compound	space group	case	method	remark	result	experiment
C14 FeBe2	P63/mmc, no. 194	double counting: fixed, bands: r2scan, kelvin: 600	r2SCAN+DMFT at 600 K with a fixed double counting	-	magnetic-ion share of the DMFT DOS at the gap edge where that share is smaller (0 if gapless or if a wide band sets the gap) 0.00 %; electronic heat capacity coefficient by DMFT 18.3 mJ/(mol K²)	FeBe2 (P63/mmc): Sommerfeld coefficient 4.32 mJ/(mol K²)
amorphous (SiO2)0.833(ZnO)0.125(P2O5)0.042	-	-	r2SCAN+rVV10	a learned potential made the glass; the cells have voids	vibrational entropy S_vib at room temperature 1.84 k_B per atom; vibrational zero-point energy 101 meV/atom	-
Fe8O9	P-1	-	harmonic phonons (r2SCAN+U, with PBEsol+U's Born charges)	-	vibrational entropy at 298 K (r2SCAN+U) 352 J/(mol K); phonon heat capacity at 298 K in the harmonic approximation (r2SCAN+U) 348 J/(mol K); wavenumber of the softest cell-doubling mode from r²SCAN+U (negative when imaginary) 63 1/cm; r2SCAN+U top-to-bottom frequency ratio of the first phonon gap (1 if gapless) 1; highest Γ-point phonon frequency without LO-TO splitting (r2SCAN+U) 557 1/cm; wavenumber of the largest imaginary mode at the r²SCAN+U level (written as negative, 0 if absent) 0 1/cm	-
hafnium monosilicide (HfSi)	Cmcm, no. 63	-	PET-OMAD-S (machine-learned potential)	-	lowest Γ-point phonon frequency excluding acoustic modes (imaginary reported as negative) 111.7 1/cm; α_V/3 (300 K) 8.772 ×10⁻⁶ K⁻¹; average Grüneisen parameter at room temperature 1.690; constant-pressure heat capacity (Cp) at room temperature 45.12 J/(mol K); standard entropy at 298.15 K 57.26 J/(mol K)	-
WCo3	P-6m2, no. 187	-	PBEsol+DMFT	-	electronic specific-heat coefficient γ 36.744 mJ/(mol K²)	-
Ta2FeIr3	Cmmm	on the lattice of V2FeIr3	PBEsol+DMFT	-	electronic specific-heat coefficient γ 8.934 mJ/(mol K²)	-
CaCu3Rh4O12	Im-3, no. 204	-	r2SCAN	-	E above hull 9 meV/atom; cohesive energy of the solid 4.61 eV per atom; total density of states (TDOS) at E_F 0.49 per eV per atom; bare Sommerfeld coefficient 23.0 mJ/(mol K²); mass per unit volume 6.87 g cm⁻³	-
Sr2NiZnN	P4/mmm	-	r2SCAN	-	E above hull 128 meV/atom; cohesive energy of the solid 3.28 eV per atom; total density of states (TDOS) at E_F 0.45 per eV per atom; bare Sommerfeld coefficient 5.30 mJ/(mol K²); mass per unit volume 4.94 g cm⁻³	-
NiAu2In	P4/mmm, no. 123	-	PBEsol+DMFT	-	electronic specific-heat coefficient γ 9.316 mJ/(mol K²)	-
Ba4GeSI2	P2/m, no. 10	-	r2SCAN+rVV10	-	E above hull 15 meV/atom; cohesive energy of the solid 4.05 eV per atom; total density of states (TDOS) at E_F 0.06 per eV per atom; bare Sommerfeld coefficient 1.20 mJ/(mol K²); mass per unit volume 4.67 g cm⁻³; ΔH_f (incl. SOC) -1.672 eV per atom	-
SmNiSi2	Cmcm, no. 63	-	r2SCAN	-	E above hull 0.0 meV/atom; total density of states (TDOS) at E_F 0.38 per eV per atom; bare Sommerfeld coefficient 3.56 mJ/(mol K²); mass per unit volume 6.59 g cm⁻³	-
La5PdSn2	Pbam	-	r2SCAN	-	E above hull 0.0 meV/atom; cohesive energy of the solid 4.56 eV per atom; total density of states (TDOS) at E_F 0.75 per eV per atom; bare Sommerfeld coefficient 14.24 mJ/(mol K²); mass per unit volume 6.62 g cm⁻³; ΔH_f (incl. SOC) -0.774 eV per atom	-
nitrogen tetroxide (N2O4)	P21/c, no. 14	-	r2SCAN+rVV10	-	isochoric heat capacity C_V at T = 50 K 32.4 J/(mol K); isochoric heat capacity C_V at T = 100 K 55.2 J/(mol K); isochoric heat capacity C_V at T = 200 K 78.0 J/(mol K); isochoric heat capacity C_V at T = 298 K 93.0 J/(mol K); isochoric heat capacity C_V at T = 600 K 119.4 J/(mol K); isochoric heat capacity C_V at T = 1000 K 135.0 J/(mol K)	-
VTi5C6	C2/m, no. 12	-0.75% biaxial strain in the (100) plane	PBEsol+DMFT	-	electronic specific-heat coefficient γ 7.55 mJ/(mol K²)	-
Ta6PtAl	Pm-3, no. 200	-	r2SCAN	-	E above hull 35 meV/atom; cohesive energy of the solid 7.45 eV per atom; total density of states (TDOS) at E_F 1.06 per eV per atom; bare Sommerfeld coefficient 20.00 mJ/(mol K²); mass per unit volume 15.73 g cm⁻³; ΔH_f (incl. SOC) -0.346 eV per atom	-
Ti2Nb6Sn	C2/m	-	r2SCAN	-	E above hull 82 meV/atom; cohesive energy of the solid 5.77 eV per atom; total density of states (TDOS) at E_F 1.03 per eV per atom; bare Sommerfeld coefficient 21.87 mJ/(mol K²); mass per unit volume 7.83 g cm⁻³; ΔH_f (incl. SOC) -0.077 eV per atom	-
Sr3InRhO6	R-3c, no. 167	-	r2SCAN	-	isochoric heat capacity C_V at T = 50 K 40 J/(mol K); isochoric heat capacity C_V at T = 100 K 107 J/(mol K); isochoric heat capacity C_V at T = 200 K 190 J/(mol K); isochoric heat capacity C_V at T = 298 K 228 J/(mol K); isochoric heat capacity C_V at T = 600 K 261 J/(mol K); isochoric heat capacity C_V at T = 1000 K 270 J/(mol K)	-
Mg2RuGa	P63/mmc, no. 194	-	PBEsol+DMFT	-	electronic specific-heat coefficient γ 4.300 mJ/(mol K²)	-
BaCoIrCu	Cm, no. 8	-	PBEsol+DMFT	-	electronic specific-heat coefficient γ 35.360 mJ/(mol K²)	-
PdPt4B	C2/c, no. 15	-	r2SCAN	-	E above hull 22 meV/atom; cohesive energy of the solid 5.66 eV per atom; total density of states (TDOS) at E_F 0.67 per eV per atom; bare Sommerfeld coefficient 9.42 mJ/(mol K²); mass per unit volume 17.24 g cm⁻³; ΔH_f (incl. SOC) -0.133 eV per atom	-
Ca2CrP3	P-1, no. 2	-	PBEsol+DMFT	-	electronic specific-heat coefficient γ 7.626 mJ/(mol K²)	-
NbSn2S6	R-3, no. 148	-	PBEsol+DMFT	-	electronic specific-heat coefficient γ 6.804 mJ/(mol K²)	-
LaIr2Si2	I4/mmm	-	ab initio molecular dynamics (r2SCAN, at a learned potential's melting point)	-	enthalpy of fusion from ab initio molecular dynamics 206.0 kJ/mol; volume change on melting 10.0 %; volume of the solid at the calculated melting point from ab initio molecular dynamics 18.86 A^3/atom; mass density of the liquid phase from first-principles molecular dynamics at the computed melting point 9.28 g cm⁻³; AIMD density of states at the Fermi level of the liquid at the calculated melting point 0.53 per eV and atom	-
ScPtIn5	P4/mmm, no. 123	-	r2SCAN	-	E above hull 29 meV/atom; cohesive energy of the solid 3.56 eV per atom; total density of states (TDOS) at E_F 0.40 per eV per atom; bare Sommerfeld coefficient 6.51 mJ/(mol K²); mass per unit volume 8.64 g cm⁻³; ΔH_f (incl. SOC) -0.453 eV per atom	-
SrAuSn3	Cmmm, no. 65	-	r2SCAN	-	E above hull 49 meV/atom; cohesive energy of the solid 3.44 eV per atom; total density of states (TDOS) at E_F 0.30 per eV per atom; bare Sommerfeld coefficient 3.60 mJ/(mol K²); mass per unit volume 7.55 g cm⁻³; ΔH_f (incl. SOC) -0.446 eV per atom	-
TaW2Mo2	I4/mmm	-	PBEsol+DMFT	-	electronic specific-heat coefficient γ 4.205 mJ/(mol K²)	-
K2SiAs2	Ibam	-	r2SCAN+rVV10	-	S_vib at 50 K 26.0 J/(mol K); S_vib at 100 K 72.0 J/(mol K); S_vib at 200 K 138.5 J/(mol K); S_vib at 298 K 183.5 J/(mol K); S_vib at 600 K 267.5 J/(mol K); S_vib at 1000 K 330.5 J/(mol K)	-
TiTa2Nb3	C2/m, no. 12	-	r2SCAN	-	E above hull 27 meV/atom; cohesive energy of the solid 6.63 eV per atom; total density of states (TDOS) at E_F 1.49 per eV per atom; bare Sommerfeld coefficient 21.06 mJ/(mol K²); mass per unit volume 10.68 g cm⁻³; ΔH_f (incl. SOC) 0.020 eV per atom	-
Sr2Al6O11	Pnnm, no. 58	-	r2SCAN	-	S_vib at 50 K 17 J/(mol K); S_vib at 100 K 66 J/(mol K); S_vib at 200 K 186 J/(mol K); S_vib at 298 K 298 J/(mol K); S_vib at 600 K 562 J/(mol K); S_vib at 1000 K 787 J/(mol K)	-
Ti3Au5	P4/mmm, no. 123	-	PBEsol+DMFT	-	electronic specific-heat coefficient γ 26.192 mJ/(mol K²)	-
BaRh2O6	P-31m, no. 162	-	r2SCAN	-	isochoric heat capacity C_V at T = 50 K 36.9 J/(mol K); isochoric heat capacity C_V at T = 100 K 75.6 J/(mol K); isochoric heat capacity C_V at T = 200 K 137.7 J/(mol K); isochoric heat capacity C_V at T = 298 K 172.8 J/(mol K); isochoric heat capacity C_V at T = 600 K 208.8 J/(mol K); isochoric heat capacity C_V at T = 1000 K 218.7 J/(mol K)	-
CaBiTiO5	P21/c, no. 14	-	r2SCAN	-	E above hull 137 meV/atom; cohesive energy of the solid 5.34 eV per atom; total density of states (TDOS) at E_F 0.15 per eV per atom; bare Sommerfeld coefficient 2.88 mJ/(mol K²); mass per unit volume 4.91 g cm⁻³; ΔH_f (incl. SOC) -2.369 eV per atom	-